r²SCAN predicts that Pb2MgGeSe3S (#25) has a cell volume V (8 atoms) of 200.7 Å³ and a volume per atom of 25.08 Å³.

r²SCAN predicts that NaSrAu2In2 (#31) has a cell volume V of 298.2 Å³ and a number of formula units Z of 2.

r2SCAN+D3(BJ) gives WMoSSe3 (#6) a cell volume V of 238.4 Å³ and a number of formula units Z of 2.

r²SCAN gives In3TePS (#156) a cell volume V (6 atoms) of 144.2 Å³ and a volume per atom of 24.04 Å³.

AM05 gives Pb2HgS3 (#12) a cell volume V (12 atoms) of 298.0 Å³.

GGA-PBEsol predicts that Si2As3PO14 (P1) has a cell volume V of 208.4 Å³ and a number of formula units Z of 1.

r²SCAN predicts that Ce2S5 (#137) has a cell volume V of 288.3 Å³ and a number of formula units Z of 2.

PET-OMat-S (machine-learned potential) gives CoAg (#123) a cell volume V (Z = 1) of 28.98 Å³.

GFN1-xTB (tight binding) predicts that zincblende Si0.5Ge0.5 (#216) has a cell volume V (8 atoms) of 185.2 Å³ and a volume per atom of 23.15 Å³.

r2SCAN0 predicts that In2Ga3AlNP5 (#8) has a cell volume V (24 atoms) of 479.2 Å³ and a volume per atom of 19.97 Å³.

DFT-LDA gives scheelite-type zirconium germanate a cell volume V of 245.6 Å³ and a number of formula units Z of 4.

HSE predicts that Li2GaGeO3N (#40) has a cell volume V of 358.1 Å³ and a number of atoms in the cell of 32.

HISS predicts that MgY2Rh (#123) has a cell volume V (4 atoms) of 95.02 Å³.

r2SCAN+rVV10 gives GeI2 (P63mc) a cell volume V of 213.3 Å³ and a number of atoms in the cell of 6.

r2SCAN+rVV10 predicts that La3AgSiS7 (#173) has a cell volume V (24 atoms) of 547.0 Å³ and a volume per atom of 22.79 Å³.

r²SCAN predicts that ordered Hf0.5Zr0.5O2 (#115) has a cell volume V (6 atoms) of 66.65 Å³.

r²SCAN predicts that HoAl2 (#227) has a cell volume V of 475.0 Å³, a number of formula units Z of 8 and a volume per atom of 19.79 Å³.

HSEsol predicts that pyrite-type magnesium ditelluride has a cell volume V (Z = 4) of 341.6 Å³ and a volume per atom of 28.47 Å³.

r2SCAN+U predicts that Ag2NiRhO4 (#10) has a cell volume V (Z = 1) of 98.24 Å³ and a volume per atom of 12.28 Å³.

GFN1-xTB (tight binding) predicts that In4SbP3 (#215) has a cell volume V of 225.8 Å³, a number of formula units Z of 1 and a volume per atom of 28.22 Å³.

r²SCAN predicts that Ba4Bi4O11 (#2) has a cell volume V of 335.0 Å³ and a number of formula units Z of 1.

PET-MAD-S 1.6 (machine-learned potential) gives Ta2VN3 (#187) a cell volume V (6 atoms) of 60.74 Å³ and a volume per atom of 10.12 Å³.

HSE gives Ta2NbC3 (Amm2) a cell volume V (Z = 2) of 137.0 Å³ and a volume per atom of 11.42 Å³.

r2SCAN+rVV10 gives Rh2IrPt4Cu2 (#12) a cell volume V (18 atoms) of 251.3 Å³ and a volume per atom of 13.96 Å³.

BLYP gives Zn2P2S6 (zinc phosphorus trisulfide) (#12) (remark: it relaxed far from the starting structure) a cell volume V (Z = 2) of 817.8 Å³.

r²SCAN gives La8RuIrPd2 (#10) a cell volume V of 389.4 Å³, a number of atoms in the cell of 12 and a volume per atom of 32.45 Å³.

r2SCAN+rVV10 gives NaGe2Si4 (#63) a cell volume V of 555.5 Å³ and a number of formula units Z of 4.

DFT-LDA gives KUCuS3 (#63) a cell volume V (24 atoms) of 517.9 Å³.

r2SCAN+D3(BJ)+SOC gives PtGe2 (platinum digermanide) (#58) a cell volume V (Z = 2) of 104.3 Å³.

r2SCAN+U predicts that MgMnGeO4 (#74) has a cell volume V of 306.9 Å³ and a number of formula units Z of 4.

r2SCAN+rVV10 gives Gd4OsCl4 (#15) a cell volume V (36 atoms) of 964.1 Å³.

r2SCAN+D3(BJ) predicts that C6H6N2O2S (#2) has a cell volume V of 346.1 Å³ and a number of formula units Z of 2.